Compound, Symmetry, Theory, Density ρ [g/cm3], Cohesive energy Ec [eV atom⁻¹]
NaOH·2H2O, "Pmm2, #25", r²SCAN+rVV10, 1.66, 3.57